First-principles data

r²SCAN+rVV10 gives matlockite (PbClF) a unit-cell volume (Z = 2) of 120.1 Å³ and a volume per atom of 20.01 Å³.